First-principles data

We ran r²SCAN+rVV10 on Ba3PCl3 in Pm-3m and found that its minimum r2SCAN+vdW frequency of the Γ-point optical and cell-doubling zone-boundary phonons is 30 cm⁻¹.